DFT results

[GGA-PBEsol] EuCd2PSb (P3m1, #156): largest local magnetic moment (spin contribution) = 6.582 μB